First-principles data

1. In0.625Al0.0625Ga0.3125P/AlAs on GaAs(001): HSE06 + spin-orbit coupling conduction band offset Ec(second layer) − Ec(first layer) 0.045 eV, valence band offset Ev(first layer) − Ev(second layer) 0.089 eV, calculated bandgap of the first layer 1.837 eV, calculated bandgap of the second layer 1.971 eV
2. junction between K0.5Ag0.5Ta0.25Nb0.75O3 and KTa0.75Nb0.25O3, (001) orientation, at the in-plane lattice constant of NaTaO3: a dielectric-dependent hybrid + spin-orbit coupling (remark: this method failed a lab check: barrier for electrons) conduction band offset Ec(second layer) − Ec(first layer) 0.232 eV
3. β-Al0.5In0.5GaO3/β-Al1.5In0.5O3 on β-Al1.5In0.5O3(−201): a dielectric-dependent hybrid + spin-orbit coupling conduction band offset Ec(second layer) − Ec(first layer) 0.874 eV, calculated bandgap of the first layer 4.788 eV, calculated bandgap of the second layer 6.111 eV
4. junction between Zn0.3125Cd0.6875S and MgS, (001) orientation, at the in-plane lattice constant of GaAs: HSE06 + spin-orbit coupling conduction band offset Ec(second layer) − Ec(first layer) 1.207 eV, valence band offset Ev(first layer) − Ev(second layer) 0.975 eV, calculated bandgap of the first layer 2.353 eV, calculated bandgap of the second layer 4.534 eV